Computed values

| compound | space group | method | minimum matching area A_min on diamond(001) for a misfit tolerance of 2% [Å²] | film strain on (001) diamond in the best-matching simple epitaxial relationship [%] |
|---|---|---|---|---|
| ScTaN2 | P6_3/mmc, hexagonal | r2SCAN | 114 | 17.7 |